Simulation summary

[r2SCAN] CaGd2BeO5 (space group Pna21) (remark: the magnetic order is undecided): net moment per formula unit = 0.00 μB
[r2SCAN] Ti3Tc2Pd (space group P-3m1): total spin moment = 0.00 μB per formula unit
[BLYP] FePt6Cu (space group P4/mmm): net moment per formula unit = 4.18 μB
[r2SCAN] CoCuRh4O8 (space group F-43m) (remark: another spin order may be lower): total spin moment per formula unit = 4.06 μB